Simulation summary

r²SCAN gives Ti4CSb2P in P-3m1 a shear modulus μ of 33.5 GPa, a Young's modulus of elasticity of 92.7 GPa, a Poisson's ratio σ of 0.39, a theoretical density of 6.05 g/cm^3, an incompressibility K of 135 GPa and a universal anisotropy index (5G_V/GR + KV/KR − 6) of 22.

r²SCAN gives AlGeMn₂Th in I4mm, tetragonal a shear modulus μ of 57 GPa and a Young's modulus of elasticity of 141 GPa.

r²SCAN+rVV10 gives As₂S₂Se in P2₁/c, monoclinic a shear modulus μ of 15.4 GPa, a Young's modulus of elasticity of 36.7 GPa, a Poisson's ratio σ of 0.19, a theoretical density of 4.04 g/cm^3, an incompressibility K of 16.1 GPa and a universal anisotropy index (5G_V/GR + KV/KR − 6) of 2.2.

r²SCAN gives Co₃S₂Sn₂ in R3̄m, rhombohedral a shear modulus μ of 63 GPa and a Young's modulus of elasticity of 158 GPa.

r²SCAN predicts that Sc2Ni3Pt3 in Pmmm has a shear modulus μ of 94.2 GPa, a Young's modulus of elasticity of 242 GPa, a Poisson's ratio σ of 0.29, a theoretical density of 12.4 g/cm^3, an incompressibility K of 188 GPa and a universal anisotropy index (5G_V/GR + KV/KR − 6) of 0.31.

r²SCAN predicts that Ti2PdZn8 in C2/m has a shear modulus μ of 42.9 GPa, a Young's modulus of elasticity of 114 GPa, a Poisson's ratio σ of 0.33, a theoretical density of 7.56 g/cm^3, an incompressibility K of 113 GPa and a universal anisotropy index (5G_V/GR + KV/KR − 6) of 2.1.

r²SCAN predicts that FeSiU in Pnma, orthorhombic has a shear modulus μ of 53 GPa.

r²SCAN+U gives CuLi₂O₄V in Imma, orthorhombic a shear modulus μ of 51 GPa and a Young's modulus of elasticity of 134 GPa.